Computed values

Calculations on cubic Si(111) on top of orthorhombic ScAlN<sub>2</sub>(010) [wurtzite (10-10)] with r2SCAN+rVV10 with HSE06 band edges yield a barrier height for holes going from the film to the substrate of 2.13 eV and a barrier height for electrons going from the substrate to the film of -0.97 eV.
With r2SCAN+rVV10 with HSE06 band edges, we obtain for half-Heusler LiAlSi(100) on top of cubic CaSe(100) a barrier height for holes going from the film to the substrate of 2.22 eV and a barrier height for electrons going from the substrate to the film of -0.166 eV.
Calculations on P-3m1 Pr2O3(0001) on Pmn21 AgCd2GaS4(010) with r2SCAN+rVV10 with HSE06 band edges (remark: 4f levels left out) yield a barrier height for holes going from the film to the substrate of -0.934 eV and a barrier height for electrons going from the substrate to the film of 2.04 eV.
With r2SCAN+rVV10 with HSE06 band edges, we obtain for tetragonal Si<sub>3</sub>Ge(112) [diamond structure (110)] on top of rhombohedral KLaTe<sub>2</sub>(11-20), coincidence cell 2 a barrier height for holes going from the film to the substrate of 0.621 eV and a barrier height for electrons going from the substrate to the film of -0.513 eV.
Calculations on cubic ZnTe(110) on top of cubic TlBr(100) with r2SCAN+rVV10 with HSE06 band edges yield a barrier height for holes going from the film to the substrate of -0.32 eV.
With r2SCAN+rVV10 with dielectric-dependent hybrid r2SCAN band edges, we obtain for chalcopyrite CuInTe<sub>2</sub>(103) on top of tetragonal CuGaTe<sub>2</sub>(103), coincidence cell 2 (remark: not checked against measurements) a barrier height for holes going from the film to the substrate of -0.03 eV and a barrier height for electrons going from the substrate to the film of -0.39 eV.
Calculations on orthorhombic CaSO<sub>4</sub>(100) on top of tetragonal SnO<sub>2</sub>(110) with r2SCAN+rVV10 with HSE06 band edges yield a barrier height for holes going from the film to the substrate of -0.358 eV and a barrier height for electrons going from the substrate to the film of 5.01 eV.
Calculations on Pm-3m KMgF3(110) on Fm-3m ThO2(110) with r2SCAN+rVV10 with HSE06 band edges yield a barrier height for holes going from the film to the substrate of -3.06 eV and a barrier height for electrons going from the substrate to the film of 0.704 eV.